Simulation summary

We ran DFT (r2SCAN) on cubic Mn4Co8Ge3P (Pm-3m) and found that its unit cell volume is 185.0 Å³ and its number of atoms in the cell is 16. We ran MACE-MPA-0 (machine-learned potential) on tetragonal Sc2SiO2 (I4/mmm) and found that its cell volume V (Z = 2) is 159.2 Å³. We ran AM05 on rhombohedral Hf2InN (R3m) and found that its volume of the conventional unit cell (hexagonal axes) is 196.0 Å³ and its number of atoms in the cell is 12. When monoclinic ordered Cd0.25Hg0.75Te0.25Se0.75 (Cm) is calculated with Stillinger-Weber (force field), the unit cell volume is 470.2 Å³, the number of atoms in the cell is 16 and the volume per atom is 29.39 Å³. When monoclinic Na2CrMn3P3 (C2/c) is calculated with DFT (r2SCAN), the volume of the conventional unit cell (Z = 4) is 637.2 Å³. We ran DFT-PBEsol on Zn2SSe (Pmc21) and found that its volume of the unit cell is 166.3 Å³ and its number of formula units Z is 2. We ran r²SCAN+rVV10 on orthorhombic Ti20S21 (Pmm2) and found that its volume of the conventional unit cell (41 atoms) is 612.5 Å³ and its volume per atom is 14.94 Å³. When tetragonal TaNiGe (P4/nmm) is calculated with SevenNet-0 (machine-learned potential), the conventional cell volume is 86.99 Å³, the number of formula units Z is 2 and the volume per atom is 14.50 Å³. We ran SevenNet-l3i5 (machine-learned potential) on cubic magnesium oxide (Pm-3n) and found that its cell volume V is 179.6 Å³ and its number of formula units Z is 6. We ran DFT (r2SCAN) on orthorhombic Ni4ZnAl3 (Pmmm) and found that its cell volume is 93.60 Å³ and its number of formula units Z is 1. We ran DFT-PBE on zinc-blende tin carbide and found that its unit cell volume is 131.7 Å³, its number of atoms in the cell is 8 and its volume per atom is 16.46 Å³. We ran DFT-PBEsol on AgSn2Se3 (Immm) and found that its cell volume V (Z = 2) is 282.9 Å³.